Calculated properties

TlHgBrF2 (space group P21/m) was studied in r²SCAN+rVV10, where its effective mass of electrons equals 0.58 m_0.

Within DFT (r2SCAN), Al1 Hg1 Sc1 Se2 Te2 (space group No. 5) (remark: doubtful) is found to have an effective mass of electrons of 0.25 m_0.

C18H22Br4Hg2S2 (space group No. 2) was studied in r²SCAN+rVV10, where its effective mass of electrons equals 6.20 m_0.

LiHfIrSn (space group F-43m) was studied in DFT (LDA), where its effective mass of electrons equals 1.08 m_0.

Within r²SCAN+rVV10, Br2 H2 Hg1 Se1 (space group No. 36) is found to have an effective mass of electrons of 0.39 m_0.

Within r²SCAN+rVV10, C15H19NO5 (space group No. 2) is found to have an effective mass of electrons of 14.00 m_0.

Ge(PO4)(OH) (space group P21/c) was studied in DFT (r2SCAN), where its effective mass of electrons equals 0.49 m_0.

Within r²SCAN+U, A-site-ordered perovskite DyCu3Fe4O12 is found to have an effective mass of electrons of 13.00 m_0.

Cs1 F6 Ir1 Ni1 (space group No. 74) was studied in r²SCAN+U, where its effective mass of electrons equals 2.90 m_0.

Within r²SCAN+rVV10, Se4 Sn1 Zn2 (space group No. 121) is found to have an effective mass of electrons of 0.20 m_0.

Cl6 Cr1 K1 Li1 (space group No. 5) was studied in r²SCAN+U+rVV10, where its effective mass of electrons equals 7.50 m_0.

Within r²SCAN+rVV10, Cl1 I1 Mg1 (space group No. 11) is found to have an effective mass of electrons of 0.37 m_0.

Er1 O2 Te1 Y1 (space group No. 11) was studied in DFT (r2SCAN), where its effective mass of electrons equals 0.65 m_0.

RhF3 (rhodium(III) fluoride) (space group No. 227) was studied in DFT (r2SCAN), where its effective mass of electrons equals 3.20 m_0.

F8 Pb2 Sn1 (space group No. 12) was studied in DFT (r2SCAN), where its effective mass of electrons equals 0.99 m_0.

Ag2 Al1 Cl6 Na1 (space group No. 146) was studied in DFT-PBEsol, where its effective mass of electrons equals 0.33 m_0.